First-principles data

* BOS in P1, holes: HSE06 + spin-orbit coupling maximum S²σ/τ at 300 K 4.4 ×10¹⁰ W/(m K² s), maximum S²σ/τ at 600 K 13 ×10¹⁰ W/(m K² s), maximum S²σ/τ at 900 K 23 ×10¹⁰ W/(m K² s)
* Ca2Mg2As2O in I4/mmm, valence-band holes: HSE06 + spin-orbit coupling peak relaxation-time-normalized power factor at 300 K with S at least 100 μV K⁻¹ in absolute value 9.0 ×10¹⁰ W/(m K² s)
* PdPtS2 in Pmmm, conduction electrons: r2SCAN + spin-orbit coupling (remark: The undoped crystal's own electrons and holes change the coefficient by 10 μV/K or more up to 10¹⁹ per cm³ at 300 K, up to 10²⁰ at 600 K and up to 10²⁰ at 900 K, and the second set's often at heavier doping and lower temperature too. Those values, of which some even have their sign reversed, hang on the gap, and on giving electrons and holes the same relaxation time. r2SCAN usually makes a gap too narrow. HSE06 gives these bands a gap of 0.96 eV) peak relaxation-time-normalized power factor at 300 K with S at least 100 μV K⁻¹ in absolute value 6.6 ×10¹⁰ W/(m K² s)
* lead(II) tellurite (PbTeO3) in P41, conduction electrons: r2SCAN + spin-orbit coupling maximum S²σ/τ at 300 K 10 ×10¹⁰ W/(m K² s), maximum S²σ/τ at 600 K 25 ×10¹⁰ W/(m K² s), maximum S²σ/τ at 900 K 37 ×10¹⁰ W/(m K² s)
* tetragonal CsAuBr3 perovskite in I4/mmm, conduction electrons: HSE06 + spin-orbit coupling maximum S²σ/τ at 300 K 20 ×10¹⁰ W/(m K² s), maximum S²σ/τ at 600 K 36 ×10¹⁰ W/(m K² s), maximum S²σ/τ at 900 K 48 ×10¹⁰ W/(m K² s)
* Ag2CdGeS4 in I-42m, valence-band holes: HSE06 + spin-orbit coupling maximum S²σ/τ at 300 K 16 ×10¹⁰ W/(m K² s), maximum S²σ/τ at 600 K 42 ×10¹⁰ W/(m K² s), maximum S²σ/τ at 900 K 59 ×10¹⁰ W/(m K² s)
* YbIn2Se4 in Cccm, conduction electrons: r2SCAN + spin-orbit coupling (remark: The undoped crystal's own electrons and holes change the coefficient by 10 μV/K or more up to 10²⁰ per cm³ at 300 K, up to 10²¹ at 600 K and up to 10²¹ at 900 K, and the second set's often at heavier doping and lower temperature too. Those values hang on the overlap, and on giving electrons and holes the same relaxation time. r2SCAN can close a real gap. HSE06 gives these bands a gap of 0.88 eV) maximum S²σ/τ at 300 K 17 ×10¹⁰ W/(m K² s), maximum S²σ/τ at 600 K 20 ×10¹⁰ W/(m K² s), maximum S²σ/τ at 900 K 24 ×10¹⁰ W/(m K² s)
* Y(CN2)F in P21/m, conduction electrons: HSE06 + spin-orbit coupling maximum S²σ/τ at 300 K 5.7 ×10¹⁰ W/(m K² s), maximum S²σ/τ at 600 K 15 ×10¹⁰ W/(m K² s), maximum S²σ/τ at 900 K 24 ×10¹⁰ W/(m K² s)
* Rb3CuO2 in P21/c, conduction electrons: r2SCAN + spin-orbit coupling maximum S²σ/τ at 300 K 3.6 ×10¹⁰ W/(m K² s), maximum S²σ/τ at 600 K 10 ×10¹⁰ W/(m K² s), maximum S²σ/τ at 900 K 17 ×10¹⁰ W/(m K² s)
* silver fluorosulfonate (AgSO3F) in P21, valence-band holes: r2SCAN + spin-orbit coupling (remark: The holes are so heavy that they may hop rather than move in bands, which the calculation assumes) maximum S²σ/τ at 300 K 8.7 ×10¹⁰ W/(m K² s), maximum S²σ/τ at 600 K 10 ×10¹⁰ W/(m K² s)
* Ba2GaGeN in P21/m, valence-band holes: r2SCAN + spin-orbit coupling (remark: The undoped crystal's own electrons and holes change the coefficient by 10 μV/K or more up to 10¹⁹ per cm³ at 300 K, up to 10²⁰ at 600 K and up to 10²⁰ at 900 K, and the second set's often at heavier doping and lower temperature too. Those values hang on the gap, and on giving electrons and holes the same relaxation time. r2SCAN usually makes a gap too narrow. HSE06 gives these bands a gap of 0.37 eV) maximum S²σ/τ at 300 K 14 ×10¹⁰ W/(m K² s), maximum S²σ/τ at 600 K 25 ×10¹⁰ W/(m K² s), maximum S²σ/τ at 900 K 34 ×10¹⁰ W/(m K² s)
* dysprosium orthovanadate (DyVO4) in I41/amd, valence-band holes: HSE06 maximum S²σ/τ at 300 K 15 ×10¹⁰ W/(m K² s), maximum S²σ/τ at 600 K 42 ×10¹⁰ W/(m K² s), maximum S²σ/τ at 900 K 58 ×10¹⁰ W/(m K² s)
* C10H14B2CdCl4N2O4 in P-1, holes: r2SCAN + spin-orbit coupling maximum S²σ/τ at 300 K 14 ×10¹⁰ W/(m K² s), maximum S²σ/τ at 600 K 20 ×10¹⁰ W/(m K² s), maximum S²σ/τ at 900 K 20 ×10¹⁰ W/(m K² s)
* HgCd2Te3 in Cmc21, electrons: r2SCAN + spin-orbit coupling (remark: The undoped crystal's own electrons and holes change the coefficient by 10 μV/K or more up to 10¹⁸ per cm³ at 900 K, and the second set's often at heavier doping and lower temperature too. Those values hang on the gap, and on giving electrons and holes the same relaxation time. r2SCAN usually makes a gap too narrow. HSE06 gives these bands a gap of 0.76 eV) maximum S²σ/τ at 300 K 0.85 ×10¹⁰ W/(m K² s), maximum S²σ/τ at 600 K 2.4 ×10¹⁰ W/(m K² s), maximum S²σ/τ at 900 K 4.4 ×10¹⁰ W/(m K² s)
* RuGa2 in Fddd, holes: r2SCAN + spin-orbit coupling (remark: The undoped crystal's own electrons and holes change the coefficient by 10 μV/K or more up to 10¹⁹ per cm³ at 600 K and up to 10¹⁹ at 900 K, and the second set's often at heavier doping and lower temperature too. Those values hang on the gap, and on giving electrons and holes the same relaxation time. HSE06 gives these bands a gap of 0.59 eV) peak relaxation-time-normalized power factor at 300 K with S at least 100 μV K⁻¹ in absolute value 2.0 ×10¹⁰ W/(m K² s), peak relaxation-time-normalized power factor at 600 K with S at least 100 μV K⁻¹ in absolute value 11 ×10¹⁰ W/(m K² s)
* La6Al2GeS14 in P3, holes: HSE06 + spin-orbit coupling peak relaxation-time-normalized power factor at 300 K with S at least 100 μV K⁻¹ in absolute value 4.8 ×10¹⁰ W/(m K² s)
* ordered CdSnSb1.5P0.5 in C2, valence-band holes: r2SCAN + spin-orbit coupling (remark: The undoped crystal's own electrons and holes change the coefficient by 10 μV/K or more up to 10¹⁸ per cm³ at 300 K, up to 10¹⁹ at 600 K and up to 10²⁰ at 900 K, and the second set's often at heavier doping and lower temperature too. Those values, of which some even have their sign reversed, hang on the gap, and on giving electrons and holes the same relaxation time. r2SCAN usually makes a gap too narrow. HSE06 gives these bands a gap of 0.26 eV) maximum S²σ/τ at 300 K 4.6 ×10¹⁰ W/(m K² s), maximum S²σ/τ at 600 K 18 ×10¹⁰ W/(m K² s), maximum S²σ/τ at 900 K 35 ×10¹⁰ W/(m K² s)
* plumbous oxide (PbO) in Pnma, valence-band holes: HSE06 + spin-orbit coupling maximum S²σ/τ at 300 K 9.3 ×10¹⁰ W/(m K² s), maximum S²σ/τ at 600 K 32 ×10¹⁰ W/(m K² s), maximum S²σ/τ at 900 K 53 ×10¹⁰ W/(m K² s)
* tetragonal hafnium dioxide, conduction electrons: r2SCAN + spin-orbit coupling maximum S²σ/τ at 300 K 8.0 ×10¹⁰ W/(m K² s), maximum S²σ/τ at 600 K 29 ×10¹⁰ W/(m K² s), maximum S²σ/τ at 900 K 56 ×10¹⁰ W/(m K² s)
* half-Heusler TbNiSb, valence-band holes: HSE06 maximum S²σ/τ at 300 K 8.9 ×10¹⁰ W/(m K² s), maximum S²σ/τ at 600 K 23 ×10¹⁰ W/(m K² s), maximum S²σ/τ at 900 K 41 ×10¹⁰ W/(m K² s)
* ordered Cd0.25Zn0.75O in P3m1, valence-band holes: HSE06 + spin-orbit coupling maximum S²σ/τ at 300 K 10 ×10¹⁰ W/(m K² s), maximum S²σ/τ at 600 K 19 ×10¹⁰ W/(m K² s), maximum S²σ/τ at 900 K 32 ×10¹⁰ W/(m K² s)
* ordered W0.5Mo0.5Se2 in Cmm2, conduction electrons: HSE06 + spin-orbit coupling maximum S²σ/τ at 300 K 19 ×10¹⁰ W/(m K² s), maximum S²σ/τ at 600 K 56 ×10¹⁰ W/(m K² s), maximum S²σ/τ at 900 K 89 ×10¹⁰ W/(m K² s)
* lanthanum metaborate (LaB3O6) in C2/c, conduction electrons: r2SCAN + spin-orbit coupling (remark: The electrons are so heavy that they may hop rather than move in bands, which the calculation assumes) maximum S²σ/τ at 300 K 1.4 ×10¹⁰ W/(m K² s), maximum S²σ/τ at 600 K 1.1 ×10¹⁰ W/(m K² s), maximum S²σ/τ at 900 K 0.87 ×10¹⁰ W/(m K² s)
* BaAu2SnSeS3 in P1, valence-band holes: HSE06 + spin-orbit coupling maximum S²σ/τ at 300 K 3.6 ×10¹⁰ W/(m K² s), maximum S²σ/τ at 600 K 9.3 ×10¹⁰ W/(m K² s), maximum S²σ/τ at 900 K 16 ×10¹⁰ W/(m K² s)
* In2AlAs3 in I-4m2, conduction electrons: HSE06 + spin-orbit coupling peak relaxation-time-normalized power factor at 900 K with S at least 100 μV K⁻¹ in absolute value 5.1 ×10¹⁰ W/(m K² s)
* SrMg2Ga2N4 in Cm, valence-band holes: HSE06 + spin-orbit coupling maximum S²σ/τ at 300 K 26 ×10¹⁰ W/(m K² s), maximum S²σ/τ at 600 K 53 ×10¹⁰ W/(m K² s), maximum S²σ/τ at 900 K 70 ×10¹⁰ W/(m K² s)
* strontium metatantalate (SrTa2O6) in P-31m, valence-band holes: r2SCAN + spin-orbit coupling maximum S²σ/τ at 300 K 22 ×10¹⁰ W/(m K² s), maximum S²σ/τ at 600 K 33 ×10¹⁰ W/(m K² s), maximum S²σ/τ at 900 K 34 ×10¹⁰ W/(m K² s)
* In4As3P in Pmm2, electrons: r2SCAN + spin-orbit coupling (remark: The undoped crystal's own electrons and holes change the coefficient by 10 μV/K or more up to 10¹⁸ per cm³ at 900 K, and the second set's often at heavier doping and lower temperature too. Those values hang on the gap, and on giving electrons and holes the same relaxation time. r2SCAN usually makes a gap too narrow. HSE06 gives these bands a gap of 0.59 eV) peak relaxation-time-normalized power factor at 900 K with S at least 100 μV K⁻¹ in absolute value 3.4 ×10¹⁰ W/(m K² s)
* LiGaAs2O7 in C2, conduction electrons: r2SCAN + spin-orbit coupling maximum S²σ/τ at 300 K 2.6 ×10¹⁰ W/(m K² s), maximum S²σ/τ at 600 K 7.1 ×10¹⁰ W/(m K² s), maximum S²σ/τ at 900 K 13 ×10¹⁰ W/(m K² s)
* Sr2MgMoO6 in I4/m, holes: HSE06 + spin-orbit coupling maximum S²σ/τ at 300 K 29 ×10¹⁰ W/(m K² s), maximum S²σ/τ at 600 K 55 ×10¹⁰ W/(m K² s), maximum S²σ/τ at 900 K 66 ×10¹⁰ W/(m K² s)
* K2S in Fm-3m, holes: r2SCAN + spin-orbit coupling (remark: The holes are so heavy that they may hop rather than move in bands, which the calculation assumes) maximum S²σ/τ at 300 K 15 ×10¹⁰ W/(m K² s), maximum S²σ/τ at 600 K 19 ×10¹⁰ W/(m K² s), maximum S²σ/τ at 900 K 19 ×10¹⁰ W/(m K² s)
* AgAuF4 in I4/mcm, electrons: HSE06 + spin-orbit coupling maximum S²σ/τ at 300 K 13 ×10¹⁰ W/(m K² s), maximum S²σ/τ at 600 K 26 ×10¹⁰ W/(m K² s), maximum S²σ/τ at 900 K 30 ×10¹⁰ W/(m K² s)